First-principles data

WTi2O6 [P4_2/mnm] / r²SCAN / heat of formation: -2.9 eV/atom
antifluorite Be2B [Fm-3m] / r²SCAN / heat of formation: 0.1 eV/atom; vs experimental value: formation enthalpy = -16.7 kcal/mol, or -0.241 eV/atom (298 K)